First-principles data

[r²SCAN+rVV10] beta-lithium alanate: average electron effective mass = 0.55 m0
[DFT (r2SCAN)] UNp4S10 [I4/m]: magnitude of ms(U) with SOC = 1.60 μ_B, magnitude of ms(Np) with SOC = 2.87 μ_B, total spin moment M_spin with spin–orbit coupling (SOC) = 13.34 μB per formula unit
[r²SCAN+U] CrTaO4 [P21/c]: magnetic moment per atom = 0.00 μB per atom
[G₀W₀@r²SCAN] CaScAg2 [P4/mmm], start: r²SCAN: excited-electron lifetime at 2 eV from one-shot GW = 3.8 fs, mean free path for inelastic scattering of 2 eV electrons at the G0W0 level = 0.7 nm, inelastic lifetime τ of 2 eV holes in the G0W0 approximation = 3.4 fs, hole λ_inel (2 eV, G₀W₀) = 2.0 nm, mean free path for inelastic scattering of 5 eV electrons at the G0W0 level = 0.3 nm
[HSE06 + spin-orbit coupling] Ge/MgS (substrate: In0.1875Al0.1875Ga0.625As(110)): valence band discontinuity ΔEv (positive if higher in Ge) = 3.26 eV, calculated band gap Eg of Ge = 0.436 eV, calculated band gap Eg of MgS = 4.35 eV
[r²SCAN+rVV10 shifted to the HSE06 gap] ErSCl [Pmmn]: long-wavelength limit of the optical refractive index n∞ = 2.09, ε∞ = 4.35, refractive index at 589 nm = 2.16, long-wavelength birefringence = 0.171, 589 nm birefringence = 0.214, νd = 20
[r²SCAN+rVV10] Ni3S2 (10-11)/TaS2 (0001) stack: ideal work of separation = 0.797 J/m2, shortest film–substrate distance = 2.27 Å, work function difference (Ni3S2 minus TaS2) = -1.41 eV
[DFT (r2SCAN)] RbCd(NO2)3 [R3]: Fröhlich coupling constant α for electrons = 15.9, Fröhlich coupling constant α for holes = 7.31, effective longitudinal optical phonon frequency = 28 meV
[DFT (r2SCAN)] cubic lutetium digermanate: frequency of the most intense Raman mode = 570 cm^-1, percent area of the most intense Raman band = 43, scattering efficiency of the strongest Raman line = 63 ×10⁻⁹ per cm per sr, total Raman scattering efficiency S = 150 ×10⁻⁹ per cm per sr, average high-frequency dielectric constant ε∞ = 4.10
[r²SCAN+rVV10 shifted to the HSE06 gap] TlBr2Cl [Pnna]: calculated energy difference ΔE (absorption onset minus band gap) = 0.22 eV, direct absorption edge (α = 10 μm⁻¹) = 2.88 eV, optical absorption coefficient for vertical transitions at a wavelength of 589 nm = 0.00 per μm, ideal solar cell efficiency for a 0.5 μm thick absorber with direct absorption only = 13.6 %
[r²SCAN + spin-orbit coupling] MgTaNi14 [P4/mmm]: magnetic hardness parameter = 1.18, upper limit of the energy product = 43 kJ/m³, magnetic polarization J (spin only) = 0.47 T
[PBEsol + spin-orbit coupling] BaRh2Sn2 [I4/mmm]: electron-phonon resistivity at 300 K = 27.0 micro-ohm cm